Computed values

CoCrO4 (Cmcm), (112) surface, ending in O over O
functional: r2SCAN+U
filled surface states above valence top: 0.10 eV
tensile surface stress averaged over directions: 0.3 N/m

Ba1 La1 Mg1 O6 Ru1(100) surface (I-4, no. 82), top layer half a layer of O, then half a layer of O and BaLaMgRuO2
functional: r²SCAN
filled surface states above valence top: 0.63 eV
tensile surface stress averaged over directions: 0.2 N/m

TiSi2O6 (C2/c), (110) surface, ending in O over TiO
functional: r²SCAN
filled surface states above valence top: 0.21 eV
tensile surface stress averaged over directions: 2.3 N/m

In3AsSe2S (Pmn21), (010) surface, ending in In over Se
functional: r2SCAN+rVV10
filled surface states above valence top: 0.16 eV
tensile surface stress averaged over directions: 0.4 N/m

Ba1 F1 S1(111) surface (C2/m, no. 12), top layer SF, then 2 Ba
functional: r²SCAN
filled surface states above valence top: 0.16 eV
tensile surface stress averaged over directions: 1.0 N/m

Ba3 Co1 O9 Ru2(110) surface (Cmcm, no. 63), top layer half a layer of Ba2Co2, then O
functional: r2SCAN+U
filled surface states above valence top: 0.20 eV
tensile surface stress averaged over directions: 0.1 N/m

F7 Ir1 Y1(100) surface (P21/c, no. 14), top layer F, then F
functional: r²SCAN
filled surface states above valence top: 0.39 eV
tensile surface stress averaged over directions: 1.1 N/m

K2VO2F3 (Pnma), (101) surface, ending in 2 O over K
functional: r²SCAN
filled surface states above valence top: 0.55 eV
empty surface states below conduction bottom: 0.27 eV
tensile surface stress averaged over directions: -0.1 N/m